GGA-PBEsol gives trigonal Na2SrSe2 (space group P-3m1, trigonal) (biaxial ε∥ = -2%, (11-20) plane) a volume of 26.4 A^3/atom.